Calculated properties

TiWAlC [P63mc] | GGA-PBEsol | second-order elastic constant C<sub>33</sub> 333.0 GPa | second-order elastic constant C<sub>44</sub> 149.9 GPa | Hill-averaged Poisson ratio 0.211 | speed of sound (longitudinal, polycrystalline) 6.550 km s⁻¹ | transverse elastic wave velocity in the polycrystal 3.963 km s⁻¹ | θ<sub>D</sub>^el 552.6 K
TiMoN [I4<sub>1</sub>md, No. 109] | r²SCAN | second-order elastic constant C<sub>33</sub> 272.9 GPa | second-order elastic constant C<sub>44</sub> 102.2 GPa | orientationally averaged unscreened plasma frequency 3.247 eV | intraband plasma frequency ω<sub>p</sub> (E ∥ ab) 3.532 eV | ħω_p,c 2.584 eV | ρ<sub>0λ</sub> averaged over transport directions 13.41 10⁻¹⁶ Ω m²
Ti<sub>2</sub>AgAl [P3m1, No. 156] | GGA-PBEsol | second-order elastic constant C<sub>33</sub> 243.1 GPa | second-order elastic constant C<sub>44</sub> 52.82 GPa | orientationally averaged unscreened plasma frequency 2.619 eV | intraband plasma frequency ω<sub>p</sub> (E ∥ ab) 3.113 eV | ħω_p,c 1.093 eV | ρ<sub>0λ</sub> averaged over transport directions 23.02 10⁻¹⁶ Ω m²
Nb<sub>2</sub>Zr<sub>2</sub>CN [P4mm, No. 99] | GGA-PBEsol | second-order elastic constant C<sub>33</sub> 301.1 GPa | second-order elastic constant C<sub>44</sub> 62.17 GPa | orientationally averaged unscreened plasma frequency 4.313 eV | intraband plasma frequency ω<sub>p</sub> (E ∥ ab) 4.997 eV | ħω_p,c 2.424 eV | ρ<sub>0λ</sub> averaged over transport directions 11.63 10⁻¹⁶ Ω m²
α-alane (AlH<sub>3</sub>), (0001) plane strained biaxially by +1.5% | GGA-PBEsol | second-order elastic constant C<sub>33</sub> 115.0 GPa | second-order elastic constant C<sub>44</sub> 54.53 GPa | E<sub>strained</sub> − E<sub>unstrained</sub> 0.755 meV/atom | average of the two in-plane principal stresses (tension taken as positive) 0.966 GPa | Hill-averaged Poisson ratio 0.028 | speed of sound (longitudinal, polycrystalline) 7.782 km s⁻¹
Zn<sub>2</sub>SSe [P-4m2, No. 115], (001) plane strained biaxially by +3% | GGA-PBEsol | second-order elastic constant C<sub>33</sub> 80.47 GPa | second-order elastic constant C<sub>44</sub> 43.12 GPa | E<sub>strained</sub> − E<sub>unstrained</sub> 8.582 meV/atom | average of the two in-plane principal stresses (tension taken as positive) 2.327 GPa | Hill-averaged Poisson ratio 0.296 | speed of sound (longitudinal, polycrystalline) 4.726 km s⁻¹
xenotime-type LuAsO<sub>4</sub> | GGA-PBEsol | second-order elastic constant C<sub>33</sub> 338.8 GPa | second-order elastic constant C<sub>44</sub> 69.11 GPa | Hill-averaged Poisson ratio 0.309 | speed of sound (longitudinal, polycrystalline) 5.813 km s⁻¹ | transverse elastic wave velocity in the polycrystal 3.058 km s⁻¹ | θ<sub>D</sub>^el 436.8 K
Zr<sub>2</sub>HfCN<sub>2</sub> [I4/mmm, No. 139] | GGA-PBEsol | second-order elastic constant C<sub>33</sub> 569.4 GPa | second-order elastic constant C<sub>44</sub> 155.8 GPa | Hill-averaged Poisson ratio 0.218 | speed of sound (longitudinal, polycrystalline) 7.418 km s⁻¹ | transverse elastic wave velocity in the polycrystal 4.456 km s⁻¹ | θ<sub>D</sub>^el 641.7 K